First-principles data

Calculations on LiOH (P4/nmm, #129) with r²SCAN+D4 yield a volume of the conventional unit cell (6 atoms) of 51.54 Å³.

With PET-OMat-S (machine-learned potential), we obtain for RbCrVCl6 (P-31m, #162) a volume of the conventional unit cell (Z = 2) of 520.7 Å³.

With PBEsol+D3, we obtain for Na4H2O2BrCl (Pm) a volume of the conventional unit cell of 153.0 Å³, a number of atoms in the cell of 10 and a volume per atom of 15.30 Å³.

With DFT (PBEsol), we obtain for Be2Si2Bi3Sb (C2, #5) a volume of the conventional unit cell of 417.0 Å³ and a number of atoms in the cell of 16.

Calculations on TaTiC (R3m, #160) with DFT (PBEsol) yield a volume of the conventional unit cell (hexagonal axes, 9 atoms) of 119.4 Å³.

With PET-MAD-S 1.6 (machine-learned potential), we obtain for Heusler VRu2Ga a volume of the conventional unit cell (16 atoms) of 213.9 Å³.

Calculations on NbZn2 (P6/mmm) with hybrid DFT (HSE06) yield a volume of the conventional unit cell of 46.27 Å³ and a number of formula units Z of 1.

Calculations on rock-salt CdS (Fm-3m) with DFT (r2SCAN) yield a volume of the conventional unit cell (8 atoms) of 162.2 Å³ and a volume per atom of 20.27 Å³.

With DFT (PBE), we obtain for hexagonal CoNiP (P-62m, #189) a volume of the conventional unit cell (9 atoms) of 97.43 Å³.

Calculations on Si16BC14N (P-42m, #111) with DFT (r2SCAN) yield a volume of the conventional unit cell (Z = 1) of 332.8 Å³.

Calculations on MgCuO2 (R-3m, #166) with MACE-MPA-0 (machine-learned potential) yield a volume of the conventional unit cell (hexagonal axes) of 116.1 Å³ and a number of atoms in the cell of 12.

With GAM, we obtain for Zr2Ta2SiGe (Cmcm, #63) a volume of the conventional unit cell of 432.6 Å³ and a number of formula units Z of 4.